According to r2SCAN, Al$_{2}$Sr$_{2}$SiO$_{7}$ (P2$_{1}$, #4) (T = 600 K) has a lattice thermal conductivity within one 100 nm grain (a) of 1.4 W/(m K), a lattice thermal conductivity within one 100 nm grain (b) of 2.3 W/(m K) and a lattice thermal conductivity within one 100 nm grain (c) of 2.1 W/(m K).
At the r2SCAN level, LiLa3MnO7 (P21/m) shows an energy of formation of -3.18 eV per atom.
According to r2SCAN, ZrSnF6 (Fm-3m) has an electrons per atom (filled shells, F 2p) of 5.6 and a band centre from the valence band top (filled shells, F 2p) of -3.89 eV.
According to r²SCAN+U, Fe$_{2}$TiV$_{3}$P$_{6}$O$_{24}$ (P1, #1) has an electron mass (at 4° from c) of 28 m_e.
According to r2SCAN, BaPdSn2 (Cmcm) has a shear modulus of 27.8 GPa, a Young's modulus of 71.8 GPa, a Poisson ratio of 0.29, a density of 7.11 g/cm³, a hydrostatic bulk modulus of 57.2 GPa and a universal anisotropy index of 0.30.
According to r2SCAN, MoVHf (Imma, #74) has a states at Fermi level with spin-orbit coupling of 1.07 per eV per atom.
At the r2SCAN level, a (010)-oriented CdSc$_{4}$HfAs$_{6}$O$_{24}$ surface (Cm, #8) shows a surface ionization energy of 7.91 eV.
According to r²SCAN + spin-orbit coupling, valence-band holes in C$_{8}$H$_{5}$N$_{4}$NaO$_{4}$ (P$\bar{1}$, #2) (remark: The holes are so heavy that they may hop rather than move in bands, which the calculation assumes) has a Seebeck coefficient at 600 K (doping 1e+18 per cm³) of 797 μV/K, a Seebeck coefficient at 600 K (doping 1e+19 per cm³) of 598 μV/K, a Seebeck coefficient at 600 K (doping 1e+20 per cm³) of 399 μV/K and a Seebeck coefficient at 600 K (doping 1e+21 per cm³) of 194 μV/K.
At the r2SCAN level, a (011)-oriented Hf$_{6}$N surface (Pmma, #51) shows a surface energy of 2.21 J/m².
At the r²SCAN with HSE06 band edges level, the point defect $\mathrm{Fe_{Mg}}$ in wurtzite-derived MgGeN$_{2}$ (optimal growth conditions for forming the defect) shows a formation energy with Fermi level in mid gap of 1.74 eV.
According to PBEsol, Al$_{3}$InAsSb$_{3}$ (Pmm2, #25) has a bulk modulus of 54 GPa.
According to r2SCAN, Ga$_{13}$Mg$_{2}$ (R$\bar{3}$m, #166) has a mean Bader basin volume (Mg) of 6.9 Å³ and a mean Bader basin volume (Ga) of 21.5 Å³.
At the r²SCAN+rVV10 level, Tl$_{2}$MnSiPo$_{4}$ (I$\bar{4}$2m, #121) shows a hole mass (in the ab plane) of 0.60 m_e and a hole mass (along c) of 2.4 m_e.
At the HSE06 level, UPb$_{2}$Rb$_{2}$Se$_{6}$ (C2/m, #12) shows a computed least direct gap of 1.81 eV, a computed band gap with spin-orbit coupling of 1.47 eV and a computed least direct gap with spin-orbit coupling of 1.53 eV.
According to r2SCAN, AgCaO$_{2}$ (C2/m, #12) has an absorption of a small sphere in water (400 to 700 nm) of 34 μm²/μm³ and an absorption of a small sphere in water (700 to 1350 nm) of 5.3 μm²/μm³.
At the r²SCAN+rVV10 level, a-Ge–Te–Se (28 at.% Ge, 23 at.% Te and 49 at.% Se) (remark: a learned potential made the glass; this method failed its lab check; its conductivities tend to be low) shows a Allen-Feldman thermal conductivity at 300 K of 0.135 W/(m K) and a thermal diffusivity at 300 K of 0.110 mm²/s.